## Ag2PO4 [No. 2]
DFT-r2SCAN results
energy above the convex hull: 23 meV/atom
cohesive energy (E_coh): 4.24 eV per atom
density: 5.45 g/cm3

## CeMnBr6 [P-31m]
r²SCAN+U+rVV10 results
energy above the convex hull: 54 meV/atom
density: 4.27 g/cm3

## sodium thallium plutonium fluoride NaTlPuF6 [No. 163]
DFT-r2SCAN results
energy above the convex hull: 82 meV/atom
cohesive energy (E_coh): 4.52 eV per atom
density: 5.44 g/cm3
spin-orbit-corrected formation energy per atom: -3.213 eV per atom

## C6H6N4O [No. 14]
r²SCAN+rVV10 results
energy above the convex hull: 262 meV/atom
cohesive energy (E_coh): 4.92 eV per atom
density: 1.47 g/cm3

## Ga2CrCl8 [C2/m]
r²SCAN+U+rVV10 results
energy above the convex hull: 0.0 meV/atom
density: 2.75 g/cm3

## GeAt2 [No. 164]
r²SCAN+rVV10 results
energy above the convex hull: 0.0 meV/atom
density: 7.21 g/cm3
spin-orbit-corrected formation energy per atom: -0.083 eV per atom

## Bi2CdGeO6 [No. 60]
DFT-r2SCAN results
energy above the convex hull: 0.0 meV/atom
cohesive energy (E_coh): 4.15 eV per atom
density: 7.74 g/cm3
spin-orbit-corrected formation energy per atom: -1.403 eV per atom

## Na2MgFeF7 [Imma]
r²SCAN+U results
energy above the convex hull: 2 meV/atom
density: 3.15 g/cm3

## orthorhombic perovskite EuRhO3
DFT-r2SCAN results
energy above the convex hull: 0.0 meV/atom
cohesive energy (E_coh): 5.33 eV per atom
density: 8.48 g/cm3

## sodium nickel cobalt oxide NaNiCo3O8 [No. 12]
r²SCAN+U results
energy above the convex hull: 51 meV/atom
density: 4.22 g/cm3

## lithium cobalt oxide Li4Co3O7 [No. 2]
r²SCAN+U results
energy above the convex hull: 7 meV/atom
density: 4.72 g/cm3

## C16H28Cl2N4NiO8 [P-1]
r²SCAN+rVV10 results
energy above the convex hull: 457 meV/atom
cohesive energy (E_coh): 4.20 eV per atom
density: 1.69 g/cm3

## barium palladium aluminum oxide Ba3PdAl10O20 [No. 12]
DFT-r2SCAN results
energy above the convex hull: 0.0 meV/atom
cohesive energy (E_coh): 6.12 eV per atom
density: 4.35 g/cm3

## HgGaAlSe2S2 [No. 5]
r²SCAN+rVV10 results
energy above the convex hull: 31 meV/atom
cohesive energy (E_coh): 3.49 eV per atom
density: 5.16 g/cm3
spin-orbit-corrected formation energy per atom: -0.767 eV per atom

## Na2TiO2S [No. 15]
DFT-r2SCAN results
energy above the convex hull: 25 meV/atom
cohesive energy (E_coh): 4.87 eV per atom
density: 2.56 g/cm3

## cesium magnesium bromide Cs2Mg3Br8 [No. 12]
r²SCAN+rVV10 results
energy above the convex hull: 70 meV/atom
cohesive energy (E_coh): 3.24 eV per atom
density: 3.62 g/cm3

## CdTh(AsO4)2 [No. 119]
DFT-r2SCAN results
energy above the convex hull: 6 meV/atom
cohesive energy (E_coh): 5.08 eV per atom
density: 6.23 g/cm3
spin-orbit-corrected formation energy per atom: -2.127 eV per atom
observed: Cd0.5Th0.5AsO4 (alloy, zircon, I41/amd): density = 6.29 g/cm³ (directly measured density)

## copper gallium chloride CuGaCl4 [No. 112]
DFT-r2SCAN results
energy above the convex hull: 0.0 meV/atom
cohesive energy (E_coh): 3.10 eV per atom
density: 3.05 g/cm3

## tin nitride SnN2 [No. 205]
DFT-r2SCAN results
energy above the convex hull: 358 meV/atom
cohesive energy (E_coh): 3.93 eV per atom
density: 7.40 g/cm3
spin-orbit-corrected formation energy per atom: 0.353 eV per atom

## Ba2Hg [I4/mmm]
r²SCAN+rVV10 results
energy above the convex hull: 0.0 meV/atom
cohesive energy (E_coh): 2.17 eV per atom
density: 5.95 g/cm3
spin-orbit-corrected formation energy per atom: -0.472 eV per atom

## protactinium neptunium oxide Pa2NpO7 [No. 166]
DFT-r2SCAN results
energy above the convex hull: 1 meV/atom
cohesive energy (E_coh): 7.50 eV per atom
density: 9.96 g/cm3
spin-orbit-corrected formation energy per atom: -3.815 eV per atom

## CaLa2Te4 [I-42d]
r²SCAN+rVV10 results
energy above the convex hull: 19 meV/atom
cohesive energy (E_coh): 4.83 eV per atom
density: 6.13 g/cm3
spin-orbit-corrected formation energy per atom: -1.871 eV per atom

## C11H12ClN [P21]
r²SCAN+rVV10 results
energy above the convex hull: 131 meV/atom
cohesive energy (E_coh): 4.90 eV per atom
density: 1.36 g/cm3

## Sn4OS3 [Pmn21]
r²SCAN+rVV10 results
energy above the convex hull: 118 meV/atom
cohesive energy (E_coh): 3.88 eV per atom
density: 4.89 g/cm3
spin-orbit-corrected formation energy per atom: -0.629 eV per atom

## AuSiP [No. 160]
DFT-r2SCAN results
energy above the convex hull: 0.0 meV/atom
cohesive energy (E_coh): 4.06 eV per atom
density: 6.98 g/cm3
spin-orbit-corrected formation energy per atom: -0.233 eV per atom

## thallium uranium oxide TlUO3 [No. 221]
r²SCAN+U results
energy above the convex hull: 0.0 meV/atom
density: 10.01 g/cm3

## intermetallic Y8PtAu2 [No. 12]
DFT-r2SCAN results
energy above the convex hull: 60 meV/atom
cohesive energy (E_coh): 4.74 eV per atom
density: 7.23 g/cm3
spin-orbit-corrected formation energy per atom: -0.618 eV per atom

## lead copper manganese chloride PbCu2MnCl6 [No. 148]
r²SCAN+U results
energy above the convex hull: 50 meV/atom
density: 4.12 g/cm3
spin-orbit-corrected formation energy per atom: -1.063 eV per atom

## KNi(SeO4)2 [P-1]
r²SCAN+U results
energy above the convex hull: 62 meV/atom
density: 3.73 g/cm3

## sodium magnesium sulfide Na14Mg2S9 [No. 147]
DFT-r2SCAN results
energy above the convex hull: 0.0 meV/atom
cohesive energy (E_coh): 3.15 eV per atom
density: 1.85 g/cm3

## C9H21AuBr5P [Cc]
r²SCAN+rVV10 results
energy above the convex hull: 33 meV/atom
cohesive energy (E_coh): 3.81 eV per atom
density: 2.89 g/cm3
spin-orbit-corrected formation energy per atom: -0.211 eV per atom

## manganese gallium chromium selenide Mn3Ga2Cr12Se24 [No. 119]
DFT-r2SCAN results
energy above the convex hull: 1 meV/atom
cohesive energy (E_coh): 3.73 eV per atom
density: 5.27 g/cm3